Computed values

Calculations on Cs2HfCl4Br2 (C2/m) with vdW-DF2 yield a unit-cell volume (Z = 2) of 611.9 Å³.
Calculations on ReB2-type ruthenium diboride with DFT (r2SCAN) yield a cell volume V (6 atoms) of 53.22 Å³ and a volume per atom of 8.870 Å³.
With PET-OMat-S (machine-learned potential), we obtain for InB3NP3 (Pm, #6) a cell volume of 109.8 Å³, a number of atoms in the cell of 8 and a volume per atom of 13.72 Å³.
With SevenNet-0 (machine-learned potential), we obtain for BeCu2PbTe4 (C2, #5) a unit-cell volume of 462.2 Å³ and a number of formula units Z of 2.